MnCaGeO$_4$ [Pnma], (1 2 1) surface
functional: r2SCAN+U
specific surface energy: 1.10 J/m^2

intermetallic LaNi$_4$Zn$_2$ [I4/mmm], (1 0 0) surface, 9.3 Å film
functional: DFT (PBEsol)
specific surface energy: 1.71 J/m^2

scandium silicide Sc$_5$Si$_3$ [I4/mcm], (1 0 1) surface, 9.5 Å film
functional: hybrid DFT (HSE06)
remark: doubtful: it includes the strain energy of another functional's geometry
specific surface energy: 1.34 J/m^2

lanthanum nitride La$_2$N [R$\bar{3}$m], (10$\bar{1}$4) surface
functional: r2SCAN+rVV10
specific surface energy: 0.83 J/m^2

calcium nickel silicide CaNi$_5$Si$_2$ [I4/mmm], (1 0 2) surface, no spin
functional: DFT (r2SCAN)
specific surface energy: 1.31 J/m^2

intermetallic Y$_5$Rh$_2$In$_4$ [Pbam], (1 0 0) surface, Y termination above In
functional: DFT (r2SCAN)
specific surface energy: 1.16 J/m^2

praseodymium tantalum nitride Pr$_3$Ta$_3$N$_8$ [P2$_1$/c], (3 1 $\bar{1}$) surface
functional: DFT (r2SCAN)
remark: perhaps lowered by a distortion
specific surface energy: 1.36 J/m^2

Ac2CuGa3 [P6/mmm], (10-11) surface
functional: DFT (r2SCAN)
specific surface energy: 1.08 J/m^2

Mo$_2$B (dimolybdenum boride) [I4/m], (1 1 2) surface
functional: DFT (r2SCAN)
specific surface energy: 3.28 J/m^2

thallium mercury tin sulfide Tl$_2$HgSnS$_4$ [I$\bar{4}$2m], (1 1 0) surface
functional: DFT (r2SCAN)
remark: may be polar
specific surface energy: 0.56 J/m^2

sodium magnesium indium selenide NaMg$_2$InSe$_4$ [I$\bar{4}$2m], (1 0 0) surface, 9.4 Å film
functional: hybrid DFT (HSE06)
specific surface energy: 0.59 J/m^2

SbTe$_{16}$Se$_7$O$_{56}$ [Cm], (2 2 $\bar{1}$) surface
functional: r2SCAN+rVV10
specific surface energy: 0.45 J/m^2

silver zinc aluminum sulfide AgZn$_2$AlS$_4$ [I$\bar{4}$], (1 0 5) surface
functional: DFT (r2SCAN)
specific surface energy: 0.66 J/m^2

BiCuOSe (bismuth copper oxyselenide) [P4/nmm], (2 0 1) surface
functional: r2SCAN+rVV10
specific surface energy: 0.71 J/m^2

K3HoV2O8 [P-3m1], (0001) surface, ending in half a plane of K over O
functional: DFT (r2SCAN)
specific surface energy: 0.40 J/m^2

Ag$_2$SiS$_3$ [Cmc2$_1$], (1 0 0) surface, AgS termination above SiS
functional: DFT (r2SCAN)
specific surface energy: 0.17 J/m^2